Calculated properties

r²SCAN gives Co5Zn2AlB2 (P4/mbm) an electronic DOS at the Fermi energy of 0.38 per eV per atom. r²SCAN gives LaCuSiN (P4/nmm) an electronic DOS at the Fermi energy of 0.23 per eV per atom. r²SCAN predicts that ScZr3Fe8 (R3m) has an electronic DOS at the Fermi energy of 0.52 per eV per atom. r²SCAN gives ScIrGe (Pnma) an electronic DOS at the Fermi energy of 0.24 per eV per atom. r²SCAN predicts that Ti2BiS (R3m) has an electronic DOS at the Fermi energy of 0.76 per eV per atom. r²SCAN gives HfZrRhZn (P4mm) an electronic DOS at the Fermi energy of 0.57 per eV per atom. r2SCAN+rVV10 gives Ba5GeBr5 (C2/m) an electronic DOS at the Fermi energy of 0.31 per eV per atom. r²SCAN gives Sr3Pd7Zn2 (R-3m) an electronic DOS at the Fermi energy of 0.37 per eV per atom. r²SCAN predicts that SrIn4Ga2 (Cmmm) has an electronic DOS at the Fermi energy of 0.47 per eV per atom. r²SCAN predicts that CaIrIn (P-62m) has an electronic DOS at the Fermi energy of 0.38 per eV per atom. r²SCAN predicts that Hf10Ga6N (P-31m) has an electronic DOS at the Fermi energy of 0.77 per eV per atom. r²SCAN predicts that Ni6PdPt12 (R-3) has an electronic DOS at the Fermi energy of 1.10 per eV per atom. r²SCAN gives Ti2Ga2Al (Cmc21) an electronic DOS at the Fermi energy of 0.55 per eV per atom. r²SCAN gives MoPt3Zn2 (P4/mmm) an electronic DOS at the Fermi energy of 0.45 per eV per atom. r²SCAN predicts that Sc4Rh2PtGa (R-3m) has an electronic DOS at the Fermi energy of 0.47 per eV per atom. r²SCAN predicts that BaAg3F12 (R-3c) has an electronic DOS at the Fermi energy of 0.60 per eV per atom. r²SCAN gives VCoPt2 (P4/mmm) an electronic DOS at the Fermi energy of 0.69 per eV per atom. r²SCAN predicts that InRhIrO6 (P-31c) has an electronic DOS at the Fermi energy of 0.21 per eV per atom. r2SCAN+rVV10 predicts that SnBi3 (Pmmn) has an electronic DOS at the Fermi energy of 0.42 per eV per atom. r²SCAN gives Y8Ge3PSe4 (R-3m) an electronic DOS at the Fermi energy of 0.16 per eV per atom. r²SCAN gives Y3RhZn2 (Cmmm) an electronic DOS at the Fermi energy of 0.55 per eV per atom. r²SCAN predicts that Zr2Rh3Si4 (Cmce) has an electronic DOS at the Fermi energy of 0.32 per eV per atom. r2SCAN+rVV10 gives ordered Zr0.75Ti0.25Bi (Pmmn) an electronic DOS at the Fermi energy of 0.54 per eV per atom. r²SCAN predicts that Sc3Ir2Ga4 (C2/m) has an electronic DOS at the Fermi energy of 0.43 per eV per atom.